At the GGA-PBE level, Rb3TaSe4 in R3c, No. 161 shows a density of 4.15 g/cm³, a ΔE vs. competing phases of -197 meV atom⁻¹ and a cohesive energy (E_coh) of 3.75 eV per atom.
According to LDA, Cs3BaH5 in P-3m1, No. 164 has a density of 4.13 g/cm³.
At the r²SCAN level, Li4HgAs2 in Pmma, No. 51 shows a density of 5.16 g/cm³, a ΔE vs. competing phases of 28 meV atom⁻¹, a cohesive energy (E_coh) of 2.39 eV per atom and a N(EF) of 0.03 per eV per atom.
At the r²SCAN level, AlPaWO7 in R3m shows a density of 4.09 g/cm³ and a cohesive energy (E_coh) of 6.78 eV per atom.
At the r²SCAN+rVV10 level, CuPtAsS2 in Cmc2_1, No. 36 shows a density of 7.63 g/cm³, a ΔE vs. competing phases of -49 meV atom⁻¹, a cohesive energy (E_coh) of 4.38 eV per atom and a N(EF) of 0.03 per eV per atom. Experimentally, CuPtAsS2 (daomanite, Ama2) has a density of 7.57 g/cm³.
At the r²SCAN+rVV10 level, Tl2Au3Se2Br in C2/m shows a density of 8.98 g/cm³ and a cohesive energy (E_coh) of 3.15 eV per atom.
At the r²SCAN level, LiScZrO4 in P4_322, No. 95 shows a density of 3.90 g/cm³, a ΔE vs. competing phases of 87 meV atom⁻¹ and a cohesive energy (E_coh) of 6.61 eV per atom.
According to r²SCAN, SrCaHf2O6 in R3 has a density of 6.84 g/cm³, a ΔE vs. competing phases of 59 meV atom⁻¹ and a cohesive energy (E_coh) of 6.96 eV per atom.
At the r²SCAN level, MgZn2O3 in Imm2, No. 44 shows a density of 4.76 g/cm³, a ΔE vs. competing phases of 47 meV atom⁻¹ and a cohesive energy (E_coh) of 4.23 eV per atom.
According to GGA-PBEsol, ScZrCuZn in P4/nmm, No. 129 has a density of 6.37 g/cm³ and a N(EF) of 1.23 per eV per atom.
At the r²SCAN level, LaLuTa2O8 in C2, No. 5 shows a density of 8.66 g/cm³, a ΔE vs. competing phases of 27 meV atom⁻¹ and a cohesive energy (E_coh) of 7.37 eV per atom.
According to r²SCAN+rVV10, NaTlO2 in R-3m, No. 166 has a density of 8.15 g/cm³, a ΔE vs. competing phases of -163 meV atom⁻¹ and a cohesive energy (E_coh) of 3.55 eV per atom.
At the r²SCAN level, rock-salt ScC in Fm-3m, No. 225 shows a density of 3.69 g/cm³, a ΔE vs. competing phases of 345 meV atom⁻¹, a cohesive energy (E_coh) of 6.07 eV per atom and a N(EF) of 0.68 per eV per atom. In the lab, it shows a density of 3.59 g/cm³.
According to GGA-PBEsol, BeMoO4 in F-43m has a density of 2.370 g/cm³, a ⟨dNN⟩ of 1.640 Å, a cell parameter a of 7.794 Å and a ⟨dNN⟩ (Mo site, 4-fold coordination) of 1.759 Å.
At the r²SCAN level, TlSb(PO4)2 in P-3, No. 147 shows a density of 4.89 g/cm³, a ΔE vs. competing phases of -24 meV atom⁻¹ and a cohesive energy (E_coh) of 4.83 eV per atom.
At the r²SCAN level, LiSiBO4 in I-4 shows a density of 2.78 g/cm³, a ΔE vs. competing phases of 65 meV atom⁻¹ and a cohesive energy (E_coh) of 6.11 eV per atom.
According to r²SCAN, GdTa3Ge in Pmmn, No. 59 has a density of 12.78 g/cm³, a ΔE vs. competing phases of 61 meV atom⁻¹, a cohesive energy (E_coh) of 6.70 eV per atom and a N(EF) of 0.76 per eV per atom.
According to GGA-PBE, Gd4O3N2 in Cm has a density of 7.86 g/cm³, a ΔE vs. competing phases of 68 meV atom⁻¹ and a cohesive energy (E_coh) of 6.40 eV per atom.
According to r²SCAN, LiZrIrSn in F-43m, No. 216 has a density of 9.64 g/cm³, a ΔE vs. competing phases of 394 meV atom⁻¹, a cohesive energy (E_coh) of 4.87 eV per atom and a N(EF) of 0.46 per eV per atom.
At the r²SCAN+rVV10 level, VOF in Pna2_1, No. 33 shows a density of 4.49 g/cm³, a ΔE vs. competing phases of 58 meV atom⁻¹ and a cohesive energy (E_coh) of 5.84 eV per atom. Measurements on VOF (rutile, P42/mnm) find a density of 4.41 g/cm³ (X-ray density, X-ray cell).
At the r²SCAN level, ScIr4Zn3 in Cmmm shows a density of 14.76 g/cm³, a cohesive energy (E_coh) of 5.06 eV per atom and a N(EF) of 0.39 per eV per atom.
According to r²SCAN, Ra3SrTh2O8 in Cm, No. 8 has a density of 7.95 g/cm³, a ΔE vs. competing phases of 56 meV atom⁻¹ and a cohesive energy (E_coh) of 6.19 eV per atom.
According to GGA-PBEsol, BaSb4Te3 in P4/mmm has a density of 6.35 g/cm³ and a N(EF) of 0.58 per eV per atom.
At the r²SCAN level, Li2Ni3RuO8 in R-3, No. 148 shows a density of 5.04 g/cm³, a ΔE vs. competing phases of 9 meV atom⁻¹ and a cohesive energy (E_coh) of 4.66 eV per atom.